Computed values

We ran GGA-PBEsol on tetragonal Ca$_{2}$Cu$_{2}$O$_{2}$S$_{2}$Zn [I4/mmm] and found that its elastic-constant Debye temperature T$_{D}$ is 426.0 K.
We ran r²SCAN on tetragonal GeS$_{2}$Sr [P4/mmm] and found that its elastic-constant Debye temperature T$_{D}$ is 343.2 K.
When rhombohedral AuO$_{2}$Y [R$\bar{3}$m] is calculated with SevenNet-l3i5 (machine-learned potential), the elastic-constant Debye temperature T$_{D}$ is 228.4 K.
When monoclinic AlCoSi [P2$_{1}$/m] is calculated with LDA, the elastic-constant Debye temperature T$_{D}$ is 600.1 K.